First-principles data

Calculations on AlPSe4 [I-4] with TASK yield a calculated Eg,dir^TASK − Eg,fund^TASK of 0.31 eV.
Calculations on Ga3AlTeSe3 [P1] with TASK yield a calculated Eg,dir^TASK − Eg,fund^TASK of 0.00 eV.
Calculations on Cs2AgZn(SCN)5 [Pmn21] with TASK yield a calculated Eg,dir^TASK − Eg,fund^TASK of 0.00 eV.
Calculations on Sr2CaWO6 [P21/c] with TASK yield a calculated Eg,dir^TASK − Eg,fund^TASK of 0.03 eV.
With TASK, we obtain for Cd5SeS4 [R3m] a calculated Eg,dir^TASK − Eg,fund^TASK of 0.00 eV.
Calculations on BaMgO2 [P3121] with TASK yield a calculated Eg,dir^TASK − Eg,fund^TASK of 0.10 eV.